Calculated properties

r2SCAN meta-GGA gives Th2Ru2Tl [Cmmm] a unit cell volume (10 atoms) of 239.4 Å³.